AsBiCa2O6 (Cmc2_1), at 600 K | r²SCAN | κ_L 1.1 W/m·K | lattice thermal conductivity κ_pure of isotopically pure material 1.1 W/m·K | lattice thermal conductivity at a grain size of 100 nm 1.0 W/m·K | phonon thermal diffusivity D_ph 0.44 mm²/s | constant-volume volumetric heat capacity ρc_v 2.62 MJ/(m³ K) | heat-capacity-weighted mean anharmonic linewidth relative to frequency (%) 7.6